Calculated properties

A Hg-site vacancy in mercury zinc sulfide (HgZnS2) (P-4m2) was studied in HSE06 hybrid DFT (remark: further charges may be stable), where its transition level above valence band (+2/0) equals 0.55 eV, its transition level below conduction band (+2/0) equals 0.99 eV, its transition level above valence band (0/-2) equals 0.72 eV and its transition level below conduction band (0/-2) equals 0.82 eV.